Sc3Mg2(101) (P4/mmm), terminated by ScMg over ScMg and 2 Sc / r²SCAN / tensile surface stress averaged over directions: 1.5 N/m
Mg2Te2O7 (Cm), Te vacancy, site 2a at 0.72 0 0.37 / r2SCAN with HSE06 band edges / transition level above valence band (+1/-1): 1.96 eV / transition level below conduction band (+1/-1): 2.54 eV / transition level above valence band (-1/-2): 2.63 eV / transition level below conduction band (-1/-2): 1.86 eV
Cd2Ge2As3P (C2) / r2SCAN and r2SCAN+rVV10 / static permittivity: 15.6
In2BiSb (I-42d) / r2SCAN+rVV10 / transmittance of daylight through a film 10 nm thick: 36 % / plasmonic quality −ε1/ε2 at 633 nm: 0.00 / reflectance at 633 nm: 43 % / contrast of the reflectance between polarisations at 633 nm: 1 points / mean ε2 of the transitions between bands from 800 to 2500 nm: 9.8 / mean absorption of a small sphere in water from 700 to 1350 nm: 3.16 μm² per μm³
Na3AlBr6 (Cmc21) / r2SCAN + SOC / r2SCAN gap with the coupling: 3.79 eV
Pd3BiAs (Immm) / HSE / calculated band gap with spin-orbit coupling: 0.00 eV
La3Ag2In2 (C2/m) / r²SCAN / calculated band gap: 0.00 eV
La4Zr3O12 (P1) / r²SCAN (remark: signs depend on the cell's orientation) / Pockels coefficient (r43): -0.61 pm/V / Pockels coefficient (r33): -0.37 pm/V / Pockels coefficient (r62): 0.34 pm/V / Pockels coefficient (r42): 0.20 pm/V / Pockels coefficient (r32): -0.16 pm/V / Pockels coefficient (r41): 0.02 pm/V
CsErS2 (R-3m) / r2SCAN+rVV10 / vibrational free energy (50 K): 28 meV/atom / vibrational free energy (100 K): 23 meV/atom / vibrational free energy (200 K): 0.0 meV/atom / vibrational free energy (298 K): -33 meV/atom / vibrational free energy (600 K): -179 meV/atom / vibrational free energy (1000 K): -432 meV/atom
KSnAs (P63mc) / r2SCAN+rVV10 / gap slope with pressure: 103 meV/GPa / calculated gap slope with log volume: -3.11 eV / calculated least direct gap slope with log volume: -2.67 eV / hydrostatic bulk modulus: 30.3 GPa
Ca5MnO6 (C2/m) / r2SCAN+U / largest spin moment within a sphere: 4.36 μB
Sr2VN3 (C2/c), T = 300 K / r²SCAN / lattice thermal conductivity within one 100 nm grain (a): 2.1 W/(m K) / lattice thermal conductivity within one 100 nm grain (b): 1.2 W/(m K) / lattice thermal conductivity within one 100 nm grain (c): 1.4 W/(m K)
C13H11N3O7 (P21) / r2SCAN+rVV10 / mean Bader basin volume (C): 10.0 Å³ / mean Bader basin volume (H): 4.6 Å³ / mean Bader basin volume (O): 16.2 Å³ / mean Bader basin volume (N): 8.7 Å³
Y4Te2SeS4 (C2/m) / r2SCAN + SOC / undoped Seebeck coefficient (900 K): -780 μV/K
B2SO6 (Ibam), T = 300 K / r²SCAN / median free path (heat carriers): 14 nm / median speed (heat carriers): 4.3 km/s / median lifetime (heat carriers): 3.0 ps
Bi2Ti3O9 (P21/m) / r2SCANh / calculated least direct gap: 3.02 eV / calculated band gap with spin-orbit coupling: 2.96 eV / density: 6.93 g/cm³
HfNbO4 (I41md) / r²SCAN / energy of formation: -3.21 eV per atom
Sc3Co4P4 (Immm) / r²SCAN / elastic constant (C44): 121 GPa / elastic constant (C55): 120 GPa / elastic constant (C66): 113 GPa
TlAuCl5 (P-1) / r2SCAN+rVV10 / band centre from the valence band top (filled shells, Cl 3p): -1.95 eV
calcium thiogallate (Cccm), hole carriers / HSE06 + SOC / highest power factor over relaxation time (300 K): 18 ×10¹⁰ W/(m K² s) / highest power factor over relaxation time (600 K): 37 ×10¹⁰ W/(m K² s) / highest power factor over relaxation time (900 K): 52 ×10¹⁰ W/(m K² s)
Y4Ni4Al (C2/m) / r²SCAN / bulk modulus: 88 GPa
Na2NHSO3 (Pccn) / HSE / calculated band gap: 5.57 eV
Y2MgVO6 (P21/c) / r2SCAN+U / elastic constant (C11): 305 GPa / elastic constant (C12): 134 GPa / elastic constant (C13): 104 GPa / elastic constant (C22): 310 GPa / elastic constant (C23): 124 GPa / elastic constant (C33): 288 GPa
Y3InO (Ama2) / r2SCAN+rVV10 / nearest neighbours (Y–O): 2.16 Å / nearest neighbours (Y–In): 3.22 Å